Task: estimate the r2SCAN meta-GGA result for Nb2FeNiSn2 (No. 122) (remark: signs depend on the cell's orientation).
Answer: second-harmonic coefficient (d14) -197 pm/V

Task: estimate the r2SCAN meta-GGA result for ScIn2AlO6 (No. 146) (remark: signs depend on the cell's orientation).
Answer: second-harmonic coefficient (d11) -1.85 pm/V, second-harmonic coefficient (d22) 0.83 pm/V, second-harmonic coefficient (d31) -0.52 pm/V and second-harmonic coefficient (d33) -0.14 pm/V